formula	symmetry	system	method	result
gittinsite (CaZrSi<sub>2</sub>O<sub>7</sub>)	-	at 600 K	r2SCAN meta-GGA	κ<sub>ph</sub> ∥ a 2.2 W/(m K); lattice thermal conductivity along [010] 1.6 W/(m K); LTC along the c-axis 2.3 W/(m K)
MgSO4	Pnma	at 600 K	r2SCAN meta-GGA	phonon thermal conductivity 2.9 W/(m K); lattice contribution to thermal conductivity in the isotopically pure limit 2.9 W/(m K); lattice thermal conductivity at a grain size of 100 nm 2.4 W/(m K); thermal diffusivity due to phonons 0.95 mm²/s; isochoric heat capacity per unit volume 3.02 MJ/(m³ K); specific-heat-weighted anharmonic phonon linewidth in percent of frequency 4.5
orthorhombic Ba<sub>4</sub>AgAuO<sub>6</sub>	Cmcm	at 600 K	r2SCAN meta-GGA	phonon thermal conductivity 1.5 W/(m K); lattice contribution to thermal conductivity in the isotopically pure limit 1.5 W/(m K); lattice thermal conductivity at a grain size of 100 nm 1.2 W/(m K); thermal diffusivity due to phonons 0.67 mm²/s; isochoric heat capacity per unit volume 2.18 MJ/(m³ K); specific-heat-weighted anharmonic phonon linewidth in percent of frequency 7.9
trigonal Y<sub>6</sub>NiSi<sub>2</sub>S<sub>14</sub>	P3	at 300 K	r2SCAN meta-GGA	phonon thermal conductivity 1.8 W/(m K); lattice contribution to thermal conductivity in the isotopically pure limit 1.8 W/(m K); lattice thermal conductivity at a grain size of 100 nm 1.3 W/(m K); thermal diffusivity due to phonons 0.99 mm²/s; isochoric heat capacity per unit volume 1.79 MJ/(m³ K); specific-heat-weighted anharmonic phonon linewidth in percent of frequency 2.0
orthorhombic Li<sub>4</sub>Ba<sub>3</sub>As<sub>4</sub>	Immm	at 300 K	r2SCAN meta-GGA	κ<sub>ph</sub> ∥ a 1.9 W/(m K); lattice thermal conductivity along [010] 1.5 W/(m K); LTC along the c-axis 1.1 W/(m K)
orthorhombic La<sub>2</sub>OTe<sub>2</sub>	Ibam	at 300 K	r2SCAN+rVV10	phonon thermal conductivity 2.4 W/(m K); lattice contribution to thermal conductivity in the isotopically pure limit 2.4 W/(m K); lattice thermal conductivity at a grain size of 100 nm 1.8 W/(m K); thermal diffusivity due to phonons 1.7 mm²/s; isochoric heat capacity per unit volume 1.40 MJ/(m³ K); specific-heat-weighted anharmonic phonon linewidth in percent of frequency 2.5
tetragonal ordered CaTe<sub>0.2</sub>Se<sub>0.8</sub>	I4/m	at 300 K	r2SCAN+rVV10	phonon thermal conductivity 8.2 W/(m K); lattice contribution to thermal conductivity in the isotopically pure limit 8.6 W/(m K); lattice thermal conductivity at a grain size of 100 nm 4.9 W/(m K); thermal diffusivity due to phonons 5.6 mm²/s; isochoric heat capacity per unit volume 1.46 MJ/(m³ K); specific-heat-weighted anharmonic phonon linewidth in percent of frequency 1.0
cubic CrAsTe	P2<sub>1</sub>3	at 300 K	r2SCAN meta-GGA	phonon thermal conductivity 15 W/(m K); lattice contribution to thermal conductivity in the isotopically pure limit 16 W/(m K); lattice thermal conductivity at a grain size of 100 nm 6.7 W/(m K); thermal diffusivity due to phonons 8.4 mm²/s; isochoric heat capacity per unit volume 1.79 MJ/(m³ K); specific-heat-weighted anharmonic phonon linewidth in percent of frequency 0.42
rhombohedral Rb<sub>2</sub>Zr<sub>3</sub>OF<sub>12</sub>	R-3m	at 300 K	r2SCAN meta-GGA	phonon thermal conductivity 1.3 W/(m K); lattice contribution to thermal conductivity in the isotopically pure limit 1.3 W/(m K); lattice thermal conductivity at a grain size of 100 nm 1.2 W/(m K); thermal diffusivity due to phonons 0.53 mm²/s; isochoric heat capacity per unit volume 2.43 MJ/(m³ K); specific-heat-weighted anharmonic phonon linewidth in percent of frequency 3.3
Rb3TlIn2O6	C2/m	at 600 K	r2SCAN meta-GGA	phonon thermal conductivity 2.3 W/(m K); lattice contribution to thermal conductivity in the isotopically pure limit 2.3 W/(m K); lattice thermal conductivity at a grain size of 100 nm 1.9 W/(m K); thermal diffusivity due to phonons 0.90 mm²/s; isochoric heat capacity per unit volume 2.51 MJ/(m³ K); specific-heat-weighted anharmonic phonon linewidth in percent of frequency 6.4
orthorhombic Ba<sub>2</sub>AlSbSe<sub>5</sub>	Cmc2<sub>1</sub>	at 300 K	r2SCAN+rVV10	κ<sub>ph</sub> ∥ a 1.5 W/(m K); lattice thermal conductivity along [010] 0.42 W/(m K); LTC along the c-axis 0.51 W/(m K)
Ca3Cu2Zn2P4	P-3m1	at 600 K	r2SCAN meta-GGA	phonon thermal conductivity 2.8 W/(m K); lattice contribution to thermal conductivity in the isotopically pure limit 2.9 W/(m K); lattice thermal conductivity at a grain size of 100 nm 2.3 W/(m K); thermal diffusivity due to phonons 1.3 mm²/s; isochoric heat capacity per unit volume 2.18 MJ/(m³ K); specific-heat-weighted anharmonic phonon linewidth in percent of frequency 4.1
tetragonal Cu<sub>2</sub>BeGeTe<sub>4</sub>	I-4	at 300 K	r2SCAN+rVV10	phonon thermal conductivity 13 W/(m K); lattice contribution to thermal conductivity in the isotopically pure limit 13 W/(m K); lattice thermal conductivity at a grain size of 100 nm 5.0 W/(m K); thermal diffusivity due to phonons 8.2 mm²/s; isochoric heat capacity per unit volume 1.53 MJ/(m³ K); specific-heat-weighted anharmonic phonon linewidth in percent of frequency 0.94
Mg2ZnWN4	I-42m	at 300 K	r2SCAN meta-GGA	phonon thermal conductivity 39 W/(m K); lattice contribution to thermal conductivity in the isotopically pure limit 41 W/(m K); lattice thermal conductivity at a grain size of 100 nm 15 W/(m K); thermal diffusivity due to phonons 17 mm²/s; isochoric heat capacity per unit volume 2.37 MJ/(m³ K); specific-heat-weighted anharmonic phonon linewidth in percent of frequency 1.1
tetragonal americium(III) arsenate (AmAsO<sub>4</sub>)	I4<sub>1</sub>/a	at 600 K	r2SCAN meta-GGA	κ<sub>ph</sub> ∥ a 3.7 W/(m K); lattice thermal conductivity along [010] 3.7 W/(m K); LTC along the c-axis 3.0 W/(m K)
stannite Cu2MnSnSe4	I-42m	at 300 K	r2SCAN meta-GGA	κ<sub>ph</sub> ∥ a 4.8 W/(m K); lattice thermal conductivity along [010] 4.8 W/(m K); LTC along the c-axis 4.7 W/(m K)